Computed values

r²SCAN+rVV10 run on CsBi5Fe6O17 (C2) finished: μ₀M (noncollinearity allowed) = 0.00 T, energy gain of the most stable spin configuration, collinear or otherwise, over ferromagnetic alignment = 329 meV per magnetic atom
r2SCAN run on Na₉Li₄Fe₃Zr₃Ti₅O₂₇ (P1, triclinic) finished: μ₀M (noncollinearity allowed) = 0.00 T, net moment per magnetic atom from an unconstrained noncollinear calculation = 0.00 Bohr magnetons